DFT results

[r2SCAN] Sc₂MnCuC [P4/mmm, No. 123]: formation energy per atom = -0.37 eV/atom